{"formula": "ZnIn2SnAs4", "sg": "I-42m", "case": "(102) facet", "xc": "r²SCAN+rVV10", "surface energy [J/m2]": 0.75}
{"formula": "HfN(100) contact to 1L HfS2", "xc": "r²SCAN+rVV10", "unrelaxed work of separation [J/m²]": 1.986, "spacing [Å]": 2.617, "work function of the contact [eV]": 2.235, "change of vacuum level on adding the sheet [eV]": 2.737}
{"formula": "indium monotelluride", "sg": "C2/m", "xc": "r²SCAN", "mean electron effective mass [m_e]": 0.16, "experiment": "InTe (tetragonal, I4/mcm): electron mass = 0.09 m_e"}
{"formula": "K2MnF6", "sg": "P63mc", "xc": "r²SCAN + spin-orbit coupling", "magnetic anisotropy constant [MJ/m³]": 0.023, "magnetic anisotropy energy [meV per magnetic atom]": 0.018, "spin magnetisation [T]": 0.27}
{"formula": "LaCu9Zn2", "sg": "I41/amd", "xc": "r²SCAN", "permittivity at 633 nm (ε1)": -13, "permittivity at 633 nm (ε2)": 8.7}
{"formula": "RbTlWBr6", "sg": "P-31c", "xc": "r²SCAN+U+rVV10", "other spins edge below the valence band top [eV]": 0.74, "other spins edge above the conduction band bottom [eV]": 1.15}
{"formula": "Ba2Ag2AsBi", "sg": "P-6m2", "xc": "GGA-PBEsol", "lowest optical phonon at the zone centre (negative if imaginary) [cm⁻¹]": 33.16}
{"formula": "P42/mnm IrO2(101) grown on Fm-3m Li2Te(111), lattice match 4", "xc": "r²SCAN+rVV10", "shortest distance across [Å]": 1.75, "interface dipole [eV]": 1.02}
{"formula": "MgBe2F6", "sg": "I4/mmm", "xc": "HSE", "net magnetic moment [μB/atom]": 0.00}
{"formula": "YPSe4", "sg": "P-1", "case": "electrons", "xc": "r²SCAN + spin-orbit coupling", "highest power factor over relaxation time (300 K) [×10¹⁰ W/(m K² s)]": 7.5, "highest power factor over relaxation time (600 K) [×10¹⁰ W/(m K² s)]": 17, "highest power factor over relaxation time (900 K) [×10¹⁰ W/(m K² s)]": 26}
{"formula": "ordered Ag2Te0.5S0.5", "sg": "C2/c", "xc": "r²SCAN", "nearest neighbours (Ag–S) [Å]": 2.56, "nearest neighbours (Ag–Te) [Å]": 2.86}
{"formula": "Ti5S4", "sg": "I4/m", "xc": "r²SCAN", "interband ε2 (0.5 eV)": 59, "interband ε2 (0.75 eV)": 43, "interband ε2 (1 eV)": 33, "interband ε2 (1.25 eV)": 29, "interband ε2 (1.5 eV)": 18, "interband ε2 (2 eV)": 15}
{"formula": "TiVRhGa", "sg": "F-43m", "xc": "r²SCAN + spin-orbit coupling", "orbital moments (spins along a, Ti) [μB]": 0.004, "orbital moments (spins along a, V) [μB]": -0.004, "orbital moments (spins along a, Rh) [μB]": -0.002}
{"formula": "Sr3Mn2O6", "sg": "R-3c", "xc": "r²SCAN+U", "highest phonon frequency [cm-1]": 620, "mean phonon frequency [cm-1]": 301, "Debye temperature of the mean phonon frequency [K]": 577, "widest phonon gap [cm-1]": 7, "zero point energy [meV/atom]": 56.0, "isochoric specific heat at 298 K [J/(g K)]": 0.481}
{"formula": "Sr2CePuN4", "sg": "P2/m", "xc": "r²SCAN shifted to the HSE06 gap", "refractive index at long wavelengths": 2.90, "electronic permittivity": 8.41, "refractive index at 589 nm": 3.37, "birefringence at long wavelengths": 0.464, "birefringence at 589 nm": 1.219, "onset of direct absorption at 1 per μm [eV]": 1.40}
{"formula": "α-zinc metaphosphate", "case": "holes", "xc": "HSE06 + spin-orbit coupling", "Seebeck coefficient at 600 K (doping 1e+18 per cm³) [μV/K]": 843, "Seebeck coefficient at 600 K (doping 1e+19 per cm³) [μV/K]": 645, "Seebeck coefficient at 600 K (doping 1e+20 per cm³) [μV/K]": 447, "Seebeck coefficient at 600 K (doping 1e+21 per cm³) [μV/K]": 251}
{"formula": "B2 RhAl", "sg": "Pm-3m", "case": "Sc substituting for Rh, 1 in 16", "xc": "r²SCAN", "density of states within about 0.4 eV of the Fermi level [states/eV per atom]": 0.338}
{"formula": "RuAsTe", "sg": "P21/c", "case": "at 600 K", "xc": "r²SCAN", "lattice thermal conductivity (a) [W/(m K)]": 8.8, "lattice thermal conductivity (b) [W/(m K)]": 9.3, "lattice thermal conductivity (c) [W/(m K)]": 9.6}
{"formula": "Ba3Zn2In4", "sg": "C2/m", "xc": "r²SCAN", "field gradient Vzz (Zn) [×10²¹ V/m²]": 10.8, "field gradient's asymmetry (Zn)": 0.12, "quadrupole coupling size (Zn) [MHz]": 31.9, "highest NQR line (Zn) [MHz]": 9.55}
{"formula": "K2NiF4-type Rb2MgF4", "sg": "I4/mmm", "case": "mobile electrons", "xc": "HSE06 + spin-orbit coupling", "Seebeck coefficient at 300 K (doping 1e+18 per cm³) [μV/K]": -406, "Seebeck coefficient at 300 K (doping 1e+19 per cm³) [μV/K]": -215, "Seebeck coefficient at 300 K (doping 1e+20 per cm³) [μV/K]": -69}
{"formula": "La4CoAg", "sg": "P21/m", "xc": "r²SCAN", "energy above hull [meV/atom]": 51, "cohesive energy [eV/atom]": 3.96, "density [g/cm³]": 6.74}
{"formula": "LiSnS2", "sg": "R-3m", "xc": "r²SCAN", "net magnetic moment [μB/atom]": 0.00}
{"formula": "AsTeS2", "sg": "P1", "xc": "r²SCAN + spin-orbit coupling", "remark": "The undoped crystal's own electrons and holes change the coefficient by 10 μV/K or more up to 10¹⁸ per cm³ at 900 K, and the second set's often at heavier doping and lower temperature too. Those values hang on the gap, and on giving electrons and holes the same relaxation time. r2SCAN usually makes a gap too narrow. HSE06 gives these bands a gap of 1.45 eV", "undoped Seebeck coefficient with scattering by density of states (600 K) [μV/K]": -689, "undoped Seebeck coefficient with scattering by density of states (900 K) [μV/K]": -496}
{"formula": "Hf5MoN6", "sg": "P-62m", "case": "(10-10) facet, 4.6 Å film", "xc": "HSE", "calculated band gap [eV]": 0.00}
{"formula": "amorphous Ta54Hf46 oxide", "xc": "r²SCAN", "remark": "a learned potential made the glass", "static dielectric constant": 18.828}
{"formula": "AuAg3", "sg": "I4/mmm", "case": "-3% biaxial strain in the (001) plane", "xc": "vdW-DF3-opt2", "volume [Å³/atom]": 16.9}
{"formula": "BaPtPuO6", "sg": "P-31c", "xc": "r²SCAN", "quadrupole coupling size (O) [MHz]": 6.67, "highest NQR line (O) [MHz]": 1.89}
{"formula": "PrInO3", "sg": "Pnma", "case": "Sn on In's site", "xc": "r²SCAN with HSE06 band edges", "remark": "further charges may be stable", "unpaired electrons (charge +1)": 0.00, "unpaired electrons (charge 0)": 1}
{"formula": "Mo4BeB3", "sg": "Pmm2", "xc": "r²SCAN", "colour CIELAB (L*)": 77, "colour CIELAB (a*)": 0.00, "colour CIELAB (b*)": 5, "colour CIELAB (C*)": 5}
{"formula": "CsAgV2Cl8", "sg": "P-3", "xc": "r²SCAN+U+rVV10", "Curie Weiss temperature [K]": 2.9}
{"formula": "Sc2IrO6", "sg": "P42/mnm", "xc": "r²SCAN", "mean on site force constant (Sc) [N/m]": 201, "mean on site force constant (Ir) [N/m]": 734, "mean on site force constant (O) [N/m]": 210}
{"formula": "ordered HgI0.5Br0.5", "sg": "I4mm", "xc": "r²SCAN+rVV10", "electron density of states mass [m_e]": 0.67, "effective density of conduction states at 300 K [per cm³]": 1.4e+19, "distance to the next conduction band [eV]": 3.77, "hole mass [m_e]": 0.87, "hole density of states mass [m_e]": 2.3, "effective density of valence states at 300 K [per cm³]": 8.6e+19}